DFT results

## magnesium zinc telluride MgZn2Te3 [Cc], pair: Mg Zn
PET-MAD, in a cluster expansion on structures that the potential relaxed and DFT didn't results
remark: not scaled to DFT
proportion of anti-site defects at 1000 K (MLIP-based CE, DFT-scaled): 66.7 %
ordering energy ΔE_ord (CE of a machine-learned interatomic potential, with scaling to DFT): 0.0 meV atom⁻¹